r2SCAN predicts that Zr6PdAs2 (P-62m) has a Vzz at the As nucleus of 0.15 ×10²¹ V/m², an asymmetry parameter η of the As EFG tensor of 0.00, an absolute value of eQV_zz/h at the arsenic nucleus of 1.15 MHz and a highest zero-field quadrupole resonance frequency of the As nuclei of 0.576 MHz. r2SCAN gives LaIr2Zn4 (P4_2/mnm) an absolute value of eQV_zz/h at the zinc nucleus of 21.5 MHz and a highest zero-field quadrupole resonance frequency of the Zn nuclei of 6.20 MHz. r2SCAN+rVV10 predicts that KNbH2Cl8 (P-1) has a Vzz at the K nucleus of 0.55 ×10²¹ V/m², an asymmetry parameter η of the K EFG tensor of 0.88, an absolute value of eQV_zz/h at the potassium nucleus of 0.804 MHz, a highest zero-field quadrupole resonance frequency of the K nuclei of 0.451 MHz, a Vzz at the Nb nucleus of 3.17 ×10²¹ V/m² and an asymmetry parameter η of the Nb EFG tensor of 0.48. r2SCAN+rVV10 with HSE06 band edges predicts that P4/mmm TiAl(110) on R3m InSe(0001) (remark: this method failed a lab check: a barrier's change between two metals on one substrate) has an Ec − EF at the interface of 0.449 eV and an EF − Ev at the interface of 0.675 eV. r2SCAN+rVV10 gives Hg2GeI6 (C2/m) a volume of 38.3 Å3/atom. r2SCAN predicts that Mo5Si2 (I-4m2) has a calculated Eg of 0.00 eV. r2SCAN+U predicts that ordered W0.5Mo0.5O3 (P4/nmm) has a magnetic moment of 0.00 Bohr magnetons per atom. r2SCAN gives Rh2SbO6 (P4_2/mnm) a calculated Eg of 0.00 eV. HSE06 gives a (100) slab of Ba2MgP2 (Cmc2_1) (6.6-Å-thick slab) a calculated minimum direct energy gap of 0.786 eV. r2SCAN gives CrFeNi2 (I-4m2) a L* of 84, a CIE a* of -1, a CIE b* of 1 and a CIELAB chroma of 1. r2SCAN predicts that Sc2NiCuC (P4/mmm) has a stiffness matrix element C11 of 254 GPa, a stiffness matrix element C12 of 39.1 GPa, a stiffness matrix element C13 of 69.5 GPa, a stiffness matrix element C33 of 319 GPa, a stiffness matrix element C44 of 44.6 GPa and a stiffness matrix element C66 of 45.2 GPa. r2SCAN predicts that RuIr3O8 (Immm) has a wavelength of the dip in R(λ) of 500 nm and a R at the reflectance dip of 13 %. PBEsol predicts that Ba2Cu2STeSe (Cm) (+2% biaxial strain in (001), no Poisson relaxation) has a lowest zone-centre optic mode frequency (negative when imaginary) of 38.95 1/cm. r2SCAN gives a (11-20) slab of ordered Y2AgGa0.5Al0.5 (R-3m) (outermost layer Y4Ag2GaAl, subsurface Y4Ag2GaAl) an isotropic surface stress f (tensile positive) of 1.4 N/m. r2SCAN predicts that Sc6SbAs3S2 (C2/m) has a stiffness matrix element C46 of -6.6 GPa. r2SCAN gives LaRu2PN (Cmcm) a Ru–N nearest-neighbor distance of 1.94 angstrom, a Ru–P nearest-neighbor distance of 2.44 angstrom and a La–N nearest-neighbor distance of 2.65 angstrom.